First-principles data

According to r²SCAN+rVV10 with HSE06 band edges, Se_i in ordered Sb2Se0.75S2.25 (space group P-1) (remark: further charges may be stable) has a zero-phonon line energy E_ZPL for capture of an electron by the defect with charge +2 of 0.91 eV, a lattice relaxation energy for electron capture by the +2 charge state of 0.82 eV, an average phonon energy ⟨ħω⟩ for electron trapping at a defect of charge +2 of 14 meV, a lower limit on the Huang–Rhys factor for electron capture by a center of charge +2 of 59.1 and a classical nonradiative multiphonon (NMP) barrier for electron capture in charge state +2 of 0.00 eV.
At the DD-RSH-CAM level, Sr_Y in cubic Y2O3 (space group Ia-3) (8a site at (0, 0, 0)) (remark: further charges may be stable) shows a zero-phonon line energy E_ZPL for capture of an electron by the defect with charge 0 of 5.12 eV, a lattice relaxation energy for electron capture by the 0 charge state of 1.39 eV, an average phonon energy ⟨ħω⟩ for electron trapping at a defect of charge 0 of 48 meV, a lower limit on the Huang–Rhys factor for electron capture by a center of charge 0 of 29.0, a classical nonradiative multiphonon (NMP) barrier for electron capture in charge state 0 of 2.52 eV and an emission peak energy for radiative electron capture in charge state 0 of 3.73 eV.
According to r²SCAN with HSE06 band edges, Ti on Si's site in tetragonal SiS2 (space group I-42d) has a ZPL energy for hole capture by the -1 charge state of 2.84 eV, a relaxation energy E_rel (hole capture, initial charge -1) of 0.32 eV, a mean energy of the phonons coupled to hole capture by a centre of charge -1 of 54 meV, a Huang–Rhys factor (lower bound) for hole capture in the -1 charge state of 5.9, a classical hole capture barrier (q = -1) of 5.02 eV and a vertical emission energy for radiative hole capture by the -1 state of 2.53 eV.
According to r²SCAN with HSE06 band edges, V_Ca in barytocalcite Ba0.5Ca0.5CO3 (remark: further charges may be stable) has a zero-phonon line energy E_ZPL for capture of an electron by the defect with charge -1 of 4.63 eV, a lattice relaxation energy for electron capture by the -1 charge state of 1.15 eV, an average phonon energy ⟨ħω⟩ for electron trapping at a defect of charge -1 of 78 meV, a classical nonradiative multiphonon (NMP) barrier for electron capture in charge state -1 of 2.61 eV, an emission peak energy for radiative electron capture in charge state -1 of 3.47 eV and a luminescence band width at room temperature for capture of an electron by the defect with charge -1 of 0.74 eV.
According to r²SCAN with HSE06 band edges, Sr_i in α-SrCN2 (remark: further charges may be stable) has a ZPL energy for hole capture by the +1 charge state of 3.09 eV, a relaxation energy E_rel (hole capture, initial charge +1) of 1.18 eV, a vertical emission energy for radiative hole capture by the +1 state of 1.92 eV and a full width at half maximum of the emission band at room temperature for hole capture at charge +1 of 0.62 eV.
According to r²SCAN+rVV10 with HSE06 band edges, Li_Zn in Zn(NH3)CO3 (space group Pna2_1) (remark: further charges may be stable) has a zero-phonon line energy E_ZPL for capture of an electron by the defect with charge 0 of 3.64 eV, a lattice relaxation energy for electron capture by the 0 charge state of 1.53 eV, an average phonon energy ⟨ħω⟩ for electron trapping at a defect of charge 0 of 107 meV, a classical nonradiative multiphonon (NMP) barrier for electron capture in charge state 0 of 0.73 eV, an emission peak energy for radiative electron capture in charge state 0 of 2.11 eV and a luminescence band width at room temperature for capture of an electron by the defect with charge 0 of 0.97 eV.
At the r²SCAN+rVV10 with HSE06 band edges level, N_Te in Sr3Te2S (space group I4/mmm) shows a zero-phonon line energy E_ZPL for capture of an electron by the defect with charge 0 of 1.43 eV, a lattice relaxation energy for electron capture by the 0 charge state of 0.72 eV, an average phonon energy ⟨ħω⟩ for electron trapping at a defect of charge 0 of 16 meV, a lower limit on the Huang–Rhys factor for electron capture by a center of charge 0 of 46.1, a classical nonradiative multiphonon (NMP) barrier for electron capture in charge state 0 of 0.17 eV and an emission peak energy for radiative electron capture in charge state 0 of 0.70 eV.
According to r²SCAN with HSE06 band edges, N_O in MgGe2O5 (space group P-1) (2i position, fractional coordinates 0.41, 0.2, 0.0) has a ZPL energy for hole capture by the -1 charge state of 2.54 eV, a relaxation energy E_rel (hole capture, initial charge -1) of 1.41 eV, a mean energy of the phonons coupled to hole capture by a centre of charge -1 of 47 meV, a Huang–Rhys factor (lower bound) for hole capture in the -1 charge state of 30.1, a classical hole capture barrier (q = -1) of 0.23 eV and a vertical emission energy for radiative hole capture by the -1 state of 1.13 eV.